Calculated properties

rhombohedral C4Hf8N [#166]
functional: r2SCAN meta-GGA
elastic modulus c11: 359 GPa
elastic modulus c12: 85.2 GPa
elastic modulus c13: 79.9 GPa
elastic modulus c33: 309 GPa
elastic modulus c44: 52.4 GPa
elastic modulus c14: -26.7 GPa

tetragonal CoNiV2 [#123]
functional: r2SCAN meta-GGA
shear elastic modulus: 85.6 GPa
tensile modulus: 227 GPa
Poisson ratio (ν): 0.32
ρ: 7.86 g/cm3
K: 212 GPa
universal elastic anisotropy index: 2.3

La2ZnVO6 [P21/c]
functional: r2SCAN+U
E(VB) − E(VB−1) in the spin channel of the valence-band maximum: 0.00 eV

Cs5HBrF3 [Cm]
functional: DFT (PBEsol)
mean electronic dielectric constant ε_∞: 2.643
orientationally averaged refractive index in the long-wavelength limit: 1.626

tetragonal Ag4Ba5In [#123]
functional: r2SCAN meta-GGA
ε′(633 nm): 1.2
imaginary part of the dielectric constant at a wavelength of 633 nm: 6.1

triclinic C8H14NO7V [#2]
functional: r2SCAN+rVV10
E_form: -0.67 eV per atom

hexagonal GeMg2Sr [#194]
functional: r2SCAN meta-GGA
E_form: -0.23 eV per atom

BaO2 [Pnma]
functional: r2SCAN meta-GGA
electronic contribution to the dielectric constant: 3.50
ionic dielectric constant: 12.6
refractive index (RI): 1.87
birefringence δ: 0.058
sub-gap reflectivity R: 0.092
electronic polarizability α_e: 5.42 Å³ per formula unit
measured: BaO2 (I4/mmm): refractive index 1.85 (at 589 nm, greatest principal value)

orthorhombic AlSbSe3 [#36]
functional: HSE06 hybrid DFT
calculated E_gap: 2.01 eV

hexagonal In5Y4 [#193]
functional: r2SCAN meta-GGA
L* (CIELAB colour): 83
redness (a*): -1
color parameter b*: 5
C* (CIELAB color): 6

cubic AsLa4 [#221]
functional: HISS+SOC
calculated E_gap: 0.00 eV

monoclinic Bi3SbTe6 [#11], conduction electrons
functional: HSE06 with spin–orbit coupling
thermoelectric power at 900 K and a carrier density of 1e+20 cm⁻³: -208 μV K⁻¹

tetragonal Hf3NiRh4 [#123]
functional: PET-OMat-S (machine-learned potential)
frequency of the lowest Γ-point optical mode (negative values denote imaginary frequencies): 66.37 cm^-1

hexagonal C2GaHf4Se [#187], Ga-site Sn (Sn_Ga), 1 in every 4 substituted
functional: r2SCAN meta-GGA
length of lattice vector a: 3.362 Å
c: 13.24 Å
⟨d_NN⟩ (dopant site, 6-fold coordination): 2.998 Å
change in cell volume per atom: 0.936 %

Bi2Se3O10(100) [C2/c] with a SrCaSi(001) [Pnma] overlayer
functional: r2SCAN+rVV10 with HSE06 band edges
valence band offset of SrCaSi with respect to Bi2Se3O10: 4.23 eV

monoclinic Ag2Cl8NaSn [#10]
functional: r2SCAN+rVV10 shifted to the HSE06 gap
RI at 589 nm (along b): 1.84
refractive index at 589 nm for light polarized almost perpendicular to the bc plane: 2.04
n (λ = 589 nm, E at 10° to c): 2.04

monoclinic AlBa2Te4 [#11]
functional: r2SCAN with spin–orbit coupling
remark: The undoped crystal's own electrons and holes change the coefficient by 10 μV/K or more up to 10²⁰ per cm³ at 300 K, up to 10²¹ at 600 K and up to 10²¹ at 900 K, and the second set's often at heavier doping and lower temperature too. Those values, of which some even have their sign reversed, hang on the overlap, and on giving electrons and holes the same relaxation time. r2SCAN can close a real gap. HSE06 gives these bands no gap
zero-doping Seebeck coefficient at 300 K in the third most conductive principal direction: -9 μV K⁻¹
zero-doping Seebeck coefficient at 600 K in the third most conductive principal direction: 18 μV K⁻¹
zero-doping Seebeck coefficient at 900 K in the third most conductive principal direction: 47 μV K⁻¹

monoclinic CsH5K2Tl2 [#12]
functional: DFT (PBEsol)
frequency of the lowest Γ-point optical mode (negative values denote imaginary frequencies): -267.0 cm^-1

rhombohedral Ba7In10 [#166]
functional: r2SCAN meta-GGA
K: 29.5 GPa

NASICON-type Ge3Hf2Na4O12
functional: r2SCAN meta-GGA
shear elastic modulus: 54.5 GPa
tensile modulus: 138 GPa
Poisson ratio (ν): 0.27
ρ: 4.96 g/cm3
K: 94.0 GPa
universal elastic anisotropy index: 0.30

La2PdCuAs2O2 [P-4m2]
functional: r2SCAN meta-GGA
La 5d orbital occupancy per atom: 1.4
occupied La 5d band center relative to the Fermi level: -4.00 eV
La 4f orbital occupancy per atom: 0.2
occupied La 4f band center relative to the Fermi level: -3.05 eV
Pd 4d orbital occupancy per atom: 9.2
occupied Pd 4d band center relative to the Fermi level: -3.79 eV

monoclinic Li2Pb3PuS6 [#12]
functional: r2SCAN meta-GGA
electron effective mass at 16° from the normal to the bc plane: 7.5 m0
electron mass 16° off the c-axis: 20 m0
m_e* along b: 22 m0

Fe6O7F5 [C2], at 600 K
functional: r2SCAN+U
median group velocity v_g of the heat carriers in the most thermally resistive direction: 2.0 km/s
median τ of heat-carrying phonons along the direction of lowest κ: 2.1 ps

orthorhombic In2IrSm [#63]
functional: r2SCAN meta-GGA
root-mean-square Fermi velocity: 0.51 ×10⁶ m/s
Allen–Dynes logarithmically averaged phonon energy: 9.4 meV
coupling-weighted RMS phonon energy: 11 meV
electron-phonon coupling constant λ times mean square phonon energy: 63 meV²
energy below which phonons contribute 50% of the EPC constant λ: 9.5 meV
maximum phonon energy: 21 meV